First-principles data

At the r²SCAN+rVV10 level, triclinic C32H16F12N6O4S8Zn (No. 2) shows a unit cell volume of 955.1 Å³, a number of atoms in the cell of 79 and a volume per atom of 12.09 Å³.
At the HSE06 level, tetragonal ordered CdS0.2Se0.8 (No. 119) shows a unit cell volume of 565.2 Å³ and a number of atoms in the cell of 20.
At the r²SCAN level, orthorhombic AgAlS2 (silver aluminium sulfide) (No. 33) shows a unit cell volume of 341.0 Å³ and a number of formula units Z of 4.
According to PBEsol, orthorhombic As2CaCePd2 (No. 58) has a unit cell volume (Z = 2) of 243.2 Å³.
According to r²SCAN+rVV10, defect chalcopyrite cadmium aluminum selenide has a unit cell volume (14 atoms) of 356.9 Å³.
According to HSEsol, Mg15HgSn16As16P16 (C2) has a unit cell volume of 3292 Å³ and a number of formula units Z of 2.
At the HSE06 level, monoclinic HN5Sc2Ti2 (No. 5) shows a unit cell volume of 206.6 Å³, a number of formula units Z of 2 and a volume per atom of 10.33 Å³.
According to LDA, tetragonal F4IP (No. 129) has a unit cell volume of 207.3 Å³ and a number of formula units Z of 2.
At the PBEsol level, orthorhombic GeO4Sn (No. 65) shows a unit cell volume of 129.4 Å³ and a number of formula units Z of 2.
According to PBE, ZrMnP (P-62m) has a unit cell volume of 130.1 Å³, a number of formula units Z of 3 and a volume per atom of 14.46 Å³.
At the r²SCAN level, A15 AlMo3 shows a unit cell volume of 121.0 Å³, a number of atoms in the cell of 8 and a volume per atom of 15.13 Å³.
According to SG4, rhombohedral InPd3Se2Sn (No. 166) has a unit cell volume (hexagonal axes) of 400.8 Å³ and a number of atoms in the cell of 21.